Simulation summary

Fe2P [P-62m, no. 189] | revPBE+D3 | formation energy: -0.61 eV per atom [experiment: formation enthalpy -39 kcal/mol (298 K)]
Mg5IrAg [P4/mmm] | r²SCAN | formation energy: -0.21 eV per atom
Ba3Ga4Al2 [C2/m, no. 12] | r²SCAN | formation energy: -0.47 eV per atom
ordered Mg0.75Zn0.25Se [P-43m, no. 215] | r²SCAN | formation energy: -1.30 eV per atom